formula, space group, case, theory, remark, result
rock-salt KCl, Fm-3m, -, "PBEsol's bands and phonons, by Fröhlich's formula", -, Fröhlich coupling α of the more strongly coupled carrier 8.3
Heusler LiPd₂Ge, Fm-3m, -1% uniaxial strain along [001], GGA-PBEsol, -, "resistivity times mean free path, ρλ (in the basal plane) 7.705 10⁻¹⁶ Ω m²; resistivity times mean free path, ρλ (along c) 8.039 10⁻¹⁶ Ω m²; energy relative to the unstrained cell -0.157 meV/atom; uniaxial stress, positive in tension 0.157 GPa"
Cu3Au-type La₃In, -, -, r²SCAN+rVV10, the magnetic order is undecided, magnetic moment 0.17 μB per atom
monoclinic Fe₂O₃, C2/c, -, r²SCAN+U, -, lead of parallel spins over the best other order -219 meV per magnetic atom
WC-type NbN, P-6m2, -, GGA-PBE, -, density of states within about 0.2 eV of the Fermi level 0.116 states/eV per atom
monoclinic HfTiS₂Se₂, Pm, "two-dimensional (2D) nanosheet, 2 layers", PBE+D3(BJ), -, cleavage energy 0.49 J/m²
AlB2-type YB2, P6/mmm, +0.75% biaxial strain in the (10-10) plane, r2SCAN meta-GGA, -, lowest optical phonon at the zone centre (negative if imaginary) 343.0 cm⁻¹; electron-phonon coupling constant λ 0.423; electrons' mean free path at 300 K 9.381 nm
AgP2BiSe6, P21, -, r²SCAN+rVV10, doubtful, electron effective mass 1.01 electron masses
tetragonal KCo₂Sb₂, I4/mmm, -, r2SCAN meta-GGA, -, formation energy -0.10 eV per atom
cubic Ca₄S₃O, Pm-3m, -, GGA-PBEsol, -, hole mass (harmonic mean over directions) 0.680 m_e; shear modulus (Hill average) 46.42 GPa; Young's modulus (Hill average) 113.2 GPa; highest zone-centre vibration of the computed cell 302.9 cm⁻¹; Poisson's ratio (Hill average) 0.219; longitudinal speed of sound in a polycrystal 6.852 km/s
hexagonal La₇Pt₃, P6₃mc, -, GGA-PBE, -, magnetic moment 0.00 μB per atom
hexagonal Sc₃Ti₂Si₃, P6₃/mcm, -, r2SCAN meta-GGA, -, density 3.69 g/cm³; cohesive energy 5.23 eV/atom; states at Fermi level 0.672 per eV per atom